Computed values

When AlGaInAs3 in Cm is calculated with PET-OMAD-S+D3(BJ) (machine-learned potential) (remark: without LO-TO splitting), the highest phonon wavenumber at q = 0 (without LO–TO splitting) is 355 1/cm.

When dilute Hf_Y in YB4 in P4/mbm is calculated with DFT-r2SCAN (remark: with a chemical potential of -3.23 eV for the replaced atom), the E_sol relative to the pure solute element is -1.59 eV.

We ran DFT-r2SCAN on a Sr3O6As(010) slab in Cmc2_1 (top layer 2 O, then O, As and 3 Sr, from the bulk band edges) and found that its surface ionization potential is 6.5 eV.

We ran DFT-r2SCAN on GaZnPdRh in F-43m and found that its L* value is 75, its color coordinate a* is -5, its b* value is 8 and its colour coordinate C* (CIELAB) is 9.

When VGa3Na3O8 in C2/m is calculated with r²SCAN+U, the effective mass of holes in the a direction is 9.4 m_0 and the effective mass of holes in the b direction is 18 m_0.

When Ta3Ti3WCo5 in Imm2 is calculated with EAM (force field), the transverse acoustic velocity vT in polycrystalline form is 1.843 km/s and the ΘD (elastic) is 253.1 K.

We ran DFT-r2SCAN on W4NbZr in F-43m and found that its number of electrons in occupied 4d states per Zr atom is 2.9, its occupied Zr 4d band center relative to the Fermi level is -2.21 eV, its number of electrons in occupied 4d states per Nb atom is 4.1, its occupied Nb 4d band center relative to the Fermi level is -2.14 eV, its number of electrons in occupied 5d states per W atom is 5.0 and its occupied W 5d band center relative to the Fermi level is -2.74 eV.

When MoMnTeO6 in P2_12_12 is calculated with r²SCAN+U+rVV10, the net spin moment is 0.0 μB per atom.

We ran DFT-r2SCAN on ZrIrPtIn in I-4m2 and found that its unscreened free-carrier plasma energy ħω_p is 2.09 eV, its minimum unscreened plasma energy over polarizations is 1.74 eV, its lowest bulk plasmon energy is 14.00 eV, its solar absorptance of an opaque sample is 45 %, its fraction of daylight transmitted by a 10-nm-thick film is 17 % and its spectral width of the hyperbolic regime is 0.00 eV.

We ran DFT-r2SCAN on Sn2SeS in Pmn2_1 and found that its NLO coefficient d_powder is 16.2 pm/V, its max. d_SHG (all polarizations parallel) is 27.5 pm/V and its Miller coefficient is 0.008 pm/V.

We ran r²SCAN and r²SCAN+rVV10 on PtK2As2 in Cmcm and found that its ion-clamped dielectric constant is 8.82, its vibrational part of the static dielectric constant is 4.08, its n is 2.97, its birefringence is 1.046, its below-bandgap Fresnel reflectance is 0.246 and its electronic part of the polarisability (αel) is 23.5 Å³ per formula unit.

When PbSnCo in P4/nbm (2 + 2 superlattice) is calculated with DFT-PBEsol, the near-Fermi-level density of states (DOS, window half-width ≈ 0.4 eV) is 0.743 states/eV per atom.